{"compound": "Na3KC18F2", "space_group": "P6/mmm, no. 191", "method": "r2SCAN", "net magnetic moment [μB per formula unit]": 0.00}
{"compound": "MnS (manganese sulfide)", "space_group": "Fm-3m, no. 225", "method": "PBEsol", "remark": "not the ground state", "net magnetic moment [μB per formula unit]": 4.16}
{"compound": "Mg3NiO4", "space_group": "R-3m", "method": "r²SCAN+U", "remark": "the magnetic order is undecided", "net magnetic moment [μB per formula unit]": 2.0}
{"compound": "K2VBr4", "space_group": "Pbam", "method": "PBE", "net magnetic moment [μB per formula unit]": 0.00}
{"compound": "Ni4PdPtFe2", "space_group": "P4/mmm, no. 123", "method": "LDA", "remark": "another spin order may be lower", "net magnetic moment [μB per formula unit]": 9.18}
{"compound": "VFe14Ga", "space_group": "Cmmm", "method": "r2SCAN", "net magnetic moment [μB per formula unit]": 33.91}
{"compound": "WCr3Sb8", "space_group": "P422, no. 89", "method": "r²SCAN+SOC", "remark": "another spin order may be lower", "net magnetic moment [μB per formula unit]": 9.64}
{"compound": "Pt4Ni3Fe2", "space_group": "Fmm2, no. 42", "method": "MS-B86bl", "remark": "another spin order may be lower", "net magnetic moment [μB per formula unit]": 10.08}
{"compound": "SrCdSb2", "space_group": "Imm2", "method": "r²SCAN+rVV10", "net magnetic moment [μB per formula unit]": 0.00}
{"compound": "Sb2TeS2", "space_group": "P2/c, no. 13", "method": "optB86b-vdW", "net magnetic moment [μB per formula unit]": 0.00}
{"compound": "PbAlIO6", "space_group": "P312", "method": "r2SCAN", "net magnetic moment [μB per formula unit]": 0.00}
{"compound": "LuFe2Co3", "space_group": "P6/mmm", "method": "r2SCAN", "net magnetic moment [μB per formula unit]": 9.7}